DFT results

We ran r²SCAN on trigonal AuPd6La2 (P-3m1, #164) and found that its mean Bader charge (La) is 1.62 e, its mean Bader charge (Pd) is -0.45 e and its mean Bader charge (Au) is -0.56 e.

When monoclinic C6H14ClNO (P21, #4) is calculated with r2SCAN+rVV10, the mean Bader charge (C) is 0.26 e, the mean Bader charge (H) is 0.10 e, the mean Bader charge (O) is -1.13 e, the mean Bader charge (N) is -1.13 e and the mean Bader charge (Cl) is -0.77 e.

When orthorhombic In3Ni4Y2 (Cmce, #64) is calculated with r²SCAN, the mean Bader charge (Y) is 1.60 e, the mean Bader charge (Ni) is -0.72 e and the mean Bader charge (In) is -0.11 e.

When trigonal BaCaBe2B2O6F2 (P-3c1, #165) is calculated with r²SCAN, the mean Bader charge (Ba) is 1.71 e, the mean Bader charge (Ca) is 1.64 e, the mean Bader charge (Be) is 1.77 e, the mean Bader charge (B) is 2.42 e, the mean Bader charge (O) is -1.66 e and the mean Bader charge (F) is -0.89 e.

We ran r2SCAN+rVV10 on monoclinic Au2K6ICl3 (C2/m, #12) and found that its mean Bader charge (K) is 0.83 e, its mean Bader charge (Au) is -0.80 e, its mean Bader charge (I) is -0.79 e and its mean Bader charge (Cl) is -0.86 e.

We ran r²SCAN on cubic Fe2Mo (Fd-3m, #227) and found that its mean Bader charge (Mo) is 0.32 e and its mean Bader charge (Fe) is -0.16 e.

We ran r²SCAN on orthorhombic PtY3N (Cmcm, #63) and found that its mean Bader charge (Y) is 1.56 e, its mean Bader charge (Pt) is -2.59 e and its mean Bader charge (N) is -2.03 e.

When monoclinic ZnRb2PH (P21/m, #11) is calculated with r2SCAN+rVV10, the mean Bader charge (Rb) is 0.75 e, the mean Bader charge (Zn) is 0.43 e, the mean Bader charge (P) is -1.36 e and the mean Bader charge (H) is -0.58 e.

When La2GaSb (Cmcm) is calculated with r2SCAN+rVV10, the mean Bader charge (La) is 1.47 e, the mean Bader charge (Ga) is -1.28 e and the mean Bader charge (Sb) is -1.65 e.

When tetragonal ZnCuCaSi2 (I-4m2, #119) is calculated with r²SCAN, the mean Bader charge (Ca) is 1.39 e, the mean Bader charge (Cu) is -0.23 e, the mean Bader charge (Zn) is 0.07 e and the mean Bader charge (Si) is -0.61 e.

We ran r²SCAN on tetragonal Co4ZrGe6 (I-42m, #121) and found that its mean Bader charge (Zr) is 1.66 e, its mean Bader charge (Co) is -0.38 e and its mean Bader charge (Ge) is -0.03 e.

When orthorhombic ordered Ta0.5Nb1.5Ni (Fmm2, #42) is calculated with r²SCAN, the mean Bader charge (Ta) is 0.51 e, the mean Bader charge (Nb) is 0.63 e and the mean Bader charge (Ni) is -1.20 e.

We ran r²SCAN on LaAg2Sn (P63/mmc) and found that its mean Bader charge (La) is 1.55 e, its mean Bader charge (Ag) is -0.59 e and its mean Bader charge (Sn) is -0.37 e.

We ran r²SCAN on orthorhombic Au3Mg5Ca2 (Cmc21, #36) and found that its mean Bader charge (Ca) is 1.36 e, its mean Bader charge (Mg) is 1.27 e and its mean Bader charge (Au) is -3.03 e.

We ran r2SCAN+U on Pu7AsCl12 (R-3) and found that its mean Bader charge (Pu) is 1.59 e, its mean Bader charge (As) is -1.74 e and its mean Bader charge (Cl) is -0.78 e.

When orthorhombic Pt5Rh6Co (Immm, #71) is calculated with r²SCAN, the mean Bader charge (Co) is 0.62 e, the mean Bader charge (Rh) is 0.11 e and the mean Bader charge (Pt) is -0.26 e.

When Ti3CrAl2 (Cmmm) is calculated with r²SCAN, the mean Bader charge (Ti) is 0.92 e, the mean Bader charge (Cr) is -1.05 e and the mean Bader charge (Al) is -0.86 e.

When monoclinic Cr2FeBiO8 (C2/m, #12) is calculated with r2SCAN+U, the mean Bader charge (Bi) is 2.66 e, the mean Bader charge (Fe) is 1.96 e, the mean Bader charge (Cr) is 2.10 e and the mean Bader charge (O) is -1.10 e.

When orthorhombic ScCuRaSe3 (Cmcm, #63) is calculated with r2SCAN+rVV10, the mean Bader charge (Ra) is 1.48 e, the mean Bader charge (Cu) is 0.33 e, the mean Bader charge (Sc) is 1.80 e and the mean Bader charge (Se) is -1.20 e.

We ran r2SCAN+rVV10 on tetragonal SnBa4Sb4 (P42/nmc, #137) and found that its mean Bader charge (Ba) is 1.33 e, its mean Bader charge (Sn) is 0.13 e and its mean Bader charge (Sb) is -1.36 e.

We ran r²SCAN on tetragonal Pt4NiCa2Sb3 (P-4m2, #115) and found that its mean Bader charge (Ca) is 1.47 e, its mean Bader charge (Ni) is 0.21 e, its mean Bader charge (Pt) is -1.08 e and its mean Bader charge (Sb) is 0.38 e.

When OsGa2 (Fddd) is calculated with r²SCAN, the mean Bader charge (Os) is -0.89 e and the mean Bader charge (Ga) is 0.45 e.

We ran r²SCAN on Ce3PN5 (I4/mcm) and found that its mean Bader charge (Ce) is 1.98 e, its mean Bader charge (P) is 3.48 e and its mean Bader charge (N) is -1.88 e.

When orthorhombic PtRhNb14 (Cmmm, #65) is calculated with r²SCAN, the mean Bader charge (Nb) is 0.22 e, the mean Bader charge (Rh) is -1.35 e and the mean Bader charge (Pt) is -1.76 e.

We ran r²SCAN on LaScMg4 (Cm) and found that its mean Bader charge (La) is 0.15 e and its mean Bader charge (Sc) is 0.46 e.

We ran r2SCAN+rVV10 on RbTlIn2I6 (R3) and found that its mean Bader charge (Rb) is 0.86 e, its mean Bader charge (Tl) is 0.65 e, its mean Bader charge (In) is 0.93 e and its mean Bader charge (I) is -0.56 e.

When SrCdInBr5 (C2/c) is calculated with r2SCAN+rVV10, the mean Bader charge (Sr) is 1.59 e, the mean Bader charge (Cd) is 1.04 e, the mean Bader charge (In) is 0.77 e and the mean Bader charge (Br) is -0.68 e.

When Ni5Zn (C2/m) is calculated with r²SCAN, the mean Bader charge (Ni) is -0.05 e and the mean Bader charge (Zn) is 0.27 e.

When tetragonal MnRb3H5 (I4/mcm, #140) is calculated with r²SCAN, the mean Bader charge (Rb) is 0.79 e, the mean Bader charge (Mn) is 0.98 e and the mean Bader charge (H) is -0.67 e.

We ran r²SCAN on monoclinic KEuN3H6 (P21/c, #14) and found that its mean Bader charge (K) is 0.82 e, its mean Bader charge (Eu) is 1.61 e, its mean Bader charge (N) is -1.39 e and its mean Bader charge (H) is 0.29 e.

We ran r²SCAN on monoclinic RbAlBP2O9H (P21/c, #14) and found that its mean Bader charge (Rb) is 0.91 e, its mean Bader charge (Al) is 2.62 e, its mean Bader charge (H) is 0.60 e, its mean Bader charge (B) is 2.45 e, its mean Bader charge (P) is 3.91 e and its mean Bader charge (O) is -1.60 e.

When monoclinic CoP4O12 (C2/c, #15) is calculated with r2SCAN+U, the mean Bader charge (Co) is 1.91 e, the mean Bader charge (P) is 3.87 e and the mean Bader charge (O) is -1.45 e.